First-principles data

Within r2SCAN, DyCu4In [F-43m] is found to have an average net Bader charge per Dy atom of 1.51 e, an average net Bader charge per Cu atom of -0.35 e and an average net Bader charge per In atom of -0.11 e.

RuMn4Ta5 [P4/mmm] was studied in r2SCAN, where its average net Bader charge per Ta atom equals 0.83 e, its average net Bader charge per Mn atom equals -0.72 e and its average net Bader charge per Ru atom equals -1.27 e.

Be13Sr [Fm-3c] was studied in r2SCAN, where its average net Bader charge per Sr atom equals 1.25 e and its average net Bader charge per Be atom equals -0.10 e.

CrNa5Cl8 [Cmmm] was studied in r2SCAN+U+rVV10, where its average net Bader charge per Na atom equals 0.88 e, its average net Bader charge per Cr atom equals 1.67 e and its average net Bader charge per Cl atom equals -0.76 e.

Ca2AgTlCl6 [R3] was studied in r2SCAN+rVV10, where its average net Bader charge per Tl atom equals 0.75 e, its average net Bader charge per Ag atom equals 0.64 e, its average net Bader charge per Ca atom equals 1.60 e and its average net Bader charge per Cl atom equals -0.76 e.

V2CrMn [F-43m] was studied in r2SCAN, where its average net Bader charge per V atom equals 0.39 e, its average net Bader charge per Cr atom equals -0.15 e and its average net Bader charge per Mn atom equals -0.63 e.

Au3Ag5Ba2 [Ibam] was studied in r2SCAN, where its average net Bader charge per Ba atom equals 1.38 e, its average net Bader charge per Ag atom equals -0.14 e and its average net Bader charge per Au atom equals -0.69 e.

Within r2SCAN, Zr2NiP [P21/m] is found to have an average net Bader charge per Zr atom of 1.49 e, an average net Bader charge per Ni atom of -1.33 e and an average net Bader charge per P atom of -1.65 e.